Calculated properties

PtS (P42/m), Sb substituting for Pt (site 2 of 3), 1 in 16; DFT (PBEsol); energy of substitution: 1.10 eV
hexagonal Ag-Pd-Sn compound Ag2PdSn (#187), Cd at the Pd position, substitution level 1/9; r2SCAN meta-GGA; energy of substitution: -0.78 eV
Sr3NBi (P63/mmc), S substituting for N, 1 in 6; SevenNet-0 (machine-learned potential); energy of substitution: -1.65 eV
trigonal La-Ir-Sn compound LaIrSn (#157), Zn at the Sn position, substitution level 1/9; r2SCAN meta-GGA; energy of substitution: 0.97 eV